Simulation summary

formula; symmetry; case; method; result
Sr3(BO3)As; No. 194; -; r²SCAN; "highest phonon frequency ω_max 1305 1/cm; frequency of the highest longitudinal optical (LO) mode at the Γ point 1291 1/cm; mean phonon frequency 345 1/cm; θD (from mean phonon frequency) 662 K; largest phonon band gap 296 1/cm; zero-point energy (ZPE) 64.2 meV/atom"
CaWO4; I41/a; holes; HSE06 + spin-orbit coupling; "Seebeck coefficient (1e+18 cm⁻³ doping, 300 K) 697 μV K⁻¹; Seebeck coefficient (1e+19 cm⁻³ doping, 300 K) 500 μV K⁻¹; Seebeck coefficient (1e+20 cm⁻³ doping, 300 K) 311 μV K⁻¹; Seebeck coefficient (1e+21 cm⁻³ doping, 300 K) 159 μV K⁻¹"